PBE run on SrCu2Si2 (No. 139) finished: net moment = 0.00 μB/formula unit
r²SCAN+rVV10 run on Na4Mn4PAs3 (No. 25) (remark: another spin order may be lower) finished: net moment = 9.63 μB/formula unit
r2SCAN run on Mn3Sn (No. 194) (remark: other calculations of this phase find no net moment) finished: net moment = 11.17 μB/formula unit
rev-vdW-DF2 run on VPt2Se3Te3 (No. 156) (remark: another spin order may be lower) finished: net moment = 1.52 μB/formula unit